Computed values

Calculations on Ga2InNaS4 (I4/m, No. 87) with r²SCAN yield a volumetric mass density of 3.553 g cm⁻³, an average nearest-neighbor distance of 2.467 Å, a lattice constant a of 7.823 Å, a cell parameter along the c axis of 6.192 Å, a mean nearest-neighbour (NN) distance of indium for a coordination number of 6 of 3.105 Å and a mean nearest-neighbour (NN) distance of sodium for a coordination number of 6 of 2.913 Å. Calculations on amorphous La40Ti32Ta28 oxide with r2SCAN+rVV10 (remark: a learned potential made the glass) yield a specific mass of 6.16 g cm⁻³. Calculations on AgF6PSe3 (C2/m, No. 12) with r2SCAN+rVV10 yield a volumetric mass density of 4.58 g cm⁻³. Calculations on BiScTe3 (C2/m, No. 12) with r2SCAN+rVV10 yield a volumetric mass density of 6.42 g cm⁻³ and a cohesive energy (E_coh) of 3.66 eV per atom. With r2SCAN+rVV10, we obtain for AgBi2NiZn (P1, No. 1) a volumetric mass density of 9.88 g cm⁻³, an energy relative to the most stable decomposition products of 75 meV per atom, a cohesive energy (E_coh) of 3.00 eV per atom and a total DOS at the Fermi energy of 0.38 per eV per atom. In the lab, GeTi (orthorhombic, Pmm2) shows a density of 5.86 g/cm³. Calculations on GeTi (Pnma, No. 62) with r²SCAN yield a volumetric mass density of 6.28 g cm⁻³, a cohesive energy (E_coh) of 4.91 eV per atom and a total DOS at the Fermi energy of 0.218 per eV per atom. Calculations on CaCu2S4Si (I-42m, No. 121) with r²SCAN yield a volumetric mass density of 3.435 g cm⁻³, an average nearest-neighbor distance of 2.257 Å, a lattice constant a of 5.896 Å, a cell parameter along the c axis of 8.997 Å and an average Ca-site bond length (4 nearest neighbors) of 2.755 Å. Calculations on non-crystalline In0.49Sn0.28Si0.23O1.755 with r2SCAN+rVV10 (remark: a learned potential made the glass) yield a gravimetric density of 5.793 g cm⁻³, a Young's modulus (Y) of 97.191 GPa, a mean coordination of the cations of 5.327, a mean nearest-neighbour bond distance of 2.037 Å and an energy of formation of -2.055 eV per atom. Calculations on Ag4AuPd4 (I4/mmm, No. 139) with r²SCAN yield a volumetric mass density of 12.02 g cm⁻³, an energy relative to the most stable decomposition products of 8 meV per atom, a cohesive energy (E_coh) of 3.55 eV per atom and a total DOS at the Fermi energy of 0.34 per eV per atom. With r²SCAN, we obtain for amorphous Fe66B16P12Zr6 (remark: a learned potential made the glass) a gravimetric density of 6.950 g cm⁻³ and an energy of formation of -0.151 eV per atom. Calculations on non-crystalline As7Ge13Se67Si13 with a learned potential yield a specific mass of 3.581 g cm⁻³, a number density of 30.266 atoms/nm³ and a mean coordination number of 2.595. With r2SCAN+U, we obtain for AgMn4O8 (I4/m, No. 87) a volumetric mass density of 5.47 g cm⁻³. Calculations on non-crystalline Ge13Se29Si23Te35 with r2SCAN+rVV10 (remark: a learned potential made the glass) yield a gravimetric density of 4.160 g cm⁻³, a Young's modulus (Y) of 16.245 GPa, a mean coordination number of 2.703, a mean nearest-neighbour bond distance of 2.469 Å and an energy of formation of -0.138 eV per atom. With r2SCAN+rVV10, we obtain for PuSbTe (P4/nmm, No. 129) a volumetric mass density of 9.52 g cm⁻³. With r²SCAN, we obtain for Zr5TaSi4 (P4/mbm) a volumetric mass density of 6.85 g cm⁻³, an energy relative to the most stable decomposition products of 9 meV per atom, a cohesive energy (E_coh) of 6.40 eV per atom and a total DOS at the Fermi energy of 0.58 per eV per atom. With r2SCAN+rVV10, we obtain for Pd2S (P-421c, No. 114) a volumetric mass density of 8.15 g cm⁻³, an energy relative to the most stable decomposition products of 45 meV per atom, a cohesive energy (E_coh) of 4.29 eV per atom and a total DOS at the Fermi energy of 0.27 per eV per atom. Calculations on amorphous Ge50Pb50 oxide with r2SCAN+rVV10 (remark: a learned potential made the glass) yield a specific mass of 6.56 g cm⁻³. With r2SCAN+U, we obtain for MgZn4VO6 (C2/m) a volumetric mass density of 6.14 g cm⁻³ and an energy relative to the most stable decomposition products of 123 meV per atom. With r²SCAN, we obtain for As4HgSr4Zn3 (P1, No. 1) a volumetric mass density of 5.540 g cm⁻³, an average nearest-neighbor distance of 2.761 Å, a lattice constant a of 5.747 Å, a b of 8.085 Å, a cell parameter along the c axis of 8.085 Å and a mean first-shell distance ⟨R⟩ for the Sr site of 3.282 Å. Calculations on F2O2S (Fmm2, No. 42) with r2SCAN+rVV10 yield a volumetric mass density of 2.48 g cm⁻³, an energy relative to the most stable decomposition products of -81 meV per atom and a cohesive energy (E_coh) of 3.78 eV per atom. With r²SCAN, we obtain for As3B2Ga2N (Cm, No. 8) a volumetric mass density of 5.431 g cm⁻³, an average nearest-neighbor distance of 2.004 Å, a lattice constant a of 11.66 Å, a b of 3.476 Å, a cell parameter along the c axis of 6.128 Å and an angle between the a and c axes of the conventional cell of 100.0 deg. With r²SCAN, we obtain for B6Co3Ni20 (Fm-3m, No. 225) a volumetric mass density of 8.48 g cm⁻³, an energy relative to the most stable decomposition products of 28 meV per atom, a cohesive energy (E_coh) of 5.15 eV per atom and a total DOS at the Fermi energy of 0.51 per eV per atom. With r²SCAN, we obtain for Ni8Pt (P-3m1, No. 164) a volumetric mass density of 10.83 g cm⁻³, an energy relative to the most stable decomposition products of 76 meV per atom, a cohesive energy (E_coh) of 4.73 eV per atom and a total DOS at the Fermi energy of 1.07 per eV per atom. Calculations on Hg2Mg4SeTe5 (P3m1, No. 156) with GGA-PBEsol yield a volumetric mass density of 5.167 g cm⁻³, an average nearest-neighbor distance of 2.741 Å, a lattice constant a of 4.524 Å, a cell parameter along the c axis of 22.03 Å and an average Mg-site bond length (4 nearest neighbors) of 2.750 Å.